First-principles data

PBEsol gives HfCuZn [P-62m] a unit cell volume of 138.0 Å³ and a number of formula units Z of 3.
r2SCAN predicts that Li2IBr [R-3m] has a unit-cell volume (hexagonal axes) of 287.5 Å³, a number of formula units Z of 3 and a volume per atom of 23.96 Å³.
PBEsol predicts that TaPt₂Ni [No. 139] has a unit cell volume (Z = 2) of 114.3 Å³.
PET-OMat-S (machine-learned potential) gives Mg₂PtSi [No. 194] a unit cell volume (Z = 2) of 137.5 Å³ and a volume per atom of 17.18 Å³.
MACE-MPA-0 (machine-learned potential) gives Ru₂CuAl [No. 10] a volume of the unit cell (4 atoms) of 54.33 Å³.
PBE predicts that LaPtPb [No. 189] has a unit cell volume of 228.5 Å³, a number of atoms in the cell of 9 and a volume per atom of 25.39 Å³.
Stillinger-Weber (force field) predicts that Cd₃HgSe₄ [No. 6] has a cell volume of 222.4 Å³ and a number of formula units Z of 1.
PBEsol predicts that Au₂CaSnSe₂Te₂ [No. 5] (remark: doubtful: the cells may differ in a second way, such as a distortion that only some of them made, so their differences needn't come from the stated change) has a volume of the unit cell (16 atoms) of 459.2 Å³ and a volume per atom of 28.70 Å³.
r2SCAN gives K₂Cu₂ThS₄ [No. 12] a volume of the unit cell of 416.9 Å³ and a number of formula units Z of 2.
r2SCAN predicts that La₉Fe₂Sn₃ [No. 164] has a unit cell volume of 424.1 Å³ and a number of formula units Z of 1.
LDA gives RhIr5Al6 [P4/mmm] a unit cell volume of 157.0 Å³ and a number of atoms in the cell of 12.
MACE-MPA-0 (machine-learned potential) gives ordered Sn₀.₅Ge₀.₅ [No. 186] a unit-cell volume of 114.6 Å³, a number of atoms in the cell of 4 and a volume per atom of 28.65 Å³.
EAM (force field) gives Ta₆Mo₂W₃Co [No. 71] a unit-cell volume of 396.6 Å³ and a number of atoms in the cell of 24.
r2SCAN predicts that HfTaMo₂ [No. 123] has a unit cell volume of 69.55 Å³ and a number of atoms in the cell of 4.
LDA predicts that In₃Al₂As₂P₃ [No. 44] has a unit-cell volume of 476.0 Å³ and a number of atoms in the cell of 20.
PBEsol predicts that FeIr3 [P63/mmc] (remark: not the ground state) has a cell volume (Z = 2) of 107.1 Å³.
r2SCAN predicts that copper thiophosphate (Cu₃PS₄) [No. 6] has a unit cell volume (8 atoms) of 139.5 Å³ and a volume per atom of 17.44 Å³.
RPBE predicts that Ba₅Nb₄O₁₅ [No. 164] has a cell volume of 364.6 Å³, a number of formula units Z of 1 and a volume per atom of 15.19 Å³.
PET-OMat-S (machine-learned potential) predicts that VCr₃Si₄ [No. 146] has a unit cell volume (hexagonal axes) of 297.7 Å³ and a number of atoms in the cell of 24.
r2SCAN+rVV10 predicts that CaSiP₂ [No. 43] has a cell volume V (32 atoms) of 690.9 Å³.
r2SCAN+rVV10 predicts that AuSnF₃ [No. 143] has a cell volume of 330.8 Å³ and a number of formula units Z of 4.
r2SCAN+rVV10 gives TlReOCl₅ [No. 5] a conventional cell volume of 768.0 Å³ and a number of atoms in the cell of 32.
HSE06 gives K₈MgSc₆GeS₁₆ [No. 10] a unit cell volume of 728.0 Å³, a number of atoms in the cell of 32 and a volume per atom of 22.75 Å³.
PET-OMat-S (machine-learned potential) gives pyrite-type iron ditelluride a conventional cell volume (Z = 4) of 248.9 Å³.
r2SCAN+U predicts that NiVO3 [Cc] has a cell volume (20 atoms) of 195.4 Å³.
PBEsol predicts that Cu₃Sc₃SeS₅ [No. 157] has a unit-cell volume of 247.3 Å³ and a number of formula units Z of 1.
r2SCAN+D3(BJ) predicts that Hf₂ZrSe₆ [No. 12] has a unit-cell volume of 454.2 Å³ and a number of atoms in the cell of 18.
PBE gives Co₂MnS₆ [No. 14] a volume of the unit cell (Z = 2) of 247.0 Å³ and a volume per atom of 13.72 Å³.
SevenNet-l3i5 (machine-learned potential) gives LiMnPO4 [P-421m] (remark: not the ground state) a unit cell volume (Z = 2) of 186.7 Å³ and a volume per atom of 13.33 Å³.
r2SCAN predicts that CoAu2Zn8 [Immm] has a unit cell volume (Z = 2) of 321.4 Å³.
optB88-vdW gives Cs2ZnGe3Se8 [P212121] a unit cell volume (Z = 4) of 1709 Å³.
r2SCAN gives Bi₂MgO₅ [No. 61] a cell volume (64 atoms) of 893.4 Å³ and a volume per atom of 13.96 Å³.